r2SCAN gives rhombohedral Ca2Ni16Ga [R3m, #160] a net magnetization of 0.43 μB per atom. r2SCAN gives monoclinic rubidium indium pyrophosphate (RbInP2O7) [P2_1/c, #14] (remark: without LO-TO splitting) a top zone-centre optical mode of 1244 cm-1. r²SCAN, at 300 K with vibrations predicts that tetragonal LiAgO [I4/mmm, #139] has a V(300 K) from r2SCAN with phonon contributions of 13.45 Å³ per atom. r2SCAN gives trigonal RbAgCeF6 [P312, #149] a Ce 4f orbital occupancy per atom of 0.8, a centre of gravity of the occupied Ce 4f states with respect to the top of the valence band of -3.07 eV, a F 2p orbital occupancy per atom of 5.5 and a centre of gravity of the occupied F 2p states with respect to the top of the valence band of -3.36 eV. a dielectric-dependent hybrid+SOC predicts that the PbTiO3/Ba0.5Sr0.5GeO3 interface, (001) orientation, at the in-plane lattice constant of PbTiO3 (remark: this method failed a lab check: barrier for electrons) has a CBM of the second layer relative to the first layer of -2.108 eV. r2SCAN gives ThCr2Si2-type BaPd2As2 a C_abs/V of a small sphere in water (400–700 nm) of 29 μm²/μm³ and a C_abs/V of a small sphere in water (700–1350 nm) of 8.3 μm²/μm³. r2SCAN gives monoclinic ordered CuBSe1.5S0.5 [C2, #5] (T/K = 300) a κph of 7.0 W/m-K, an isotopically pure lattice thermal conductivity of 7.2 W/m-K, a κ_lat (grain size 100 nm) of 3.3 W/m-K, a lattice contribution to the thermal diffusivity of 3.3 mm²/s, a constant-volume volumetric heat capacity ρc_v of 2.15 MJ/(m³ K) and a heat-capacity-weighted anharmonic linewidth-to-frequency ratio in percent of 1.7. r2SCAN gives rhombohedral MgCr4S8 [R3m, #160] a rigidity modulus of 34.1 GPa, a Young's modulus (Y) of 86.1 GPa, a ν of 0.26, a theoretical density of 3.41 g/cm3, a bulk modulus of 60.5 GPa and a universal anisotropy factor AU of 0.14. HSE06 predicts that a Ba-for-In substitution in melt-quenched amorphous InGaZnO4 (site average) (remark: this method failed its lab check; a learned potential made the glass) has an E(0/−1) - E_VBM of 1.06 eV and an E_CBM - E(0/−1) of 1.63 eV. PBEsol gives VPdNi2Ge2 [P4mm] an elastic modulus C33 of 292.4 GPa, an elastic modulus C44 of 52.92 GPa, a Poisson's ratio νH in the Hill approximation of 0.363, a polycrystalline P-wave velocity of 5.410 km s⁻¹, a polycrystalline transverse sound velocity of 2.506 km s⁻¹ and a ΘD (elastic) of 356.4 K. r²SCAN+rVV10 gives CsMnAmSe3 [Cmcm] an energy separation to the next valence band of the same spin of 0.07 eV. r2SCAN predicts that monoclinic RbLiTiS3 [C2/c, #15] has an average QTAIM atomic volume of Rb of 26.8 Å^3, an average QTAIM atomic volume of Li of 3.8 Å^3, an average QTAIM atomic volume of Ti of 9.6 Å^3 and an average QTAIM atomic volume of S of 32.7 Å^3.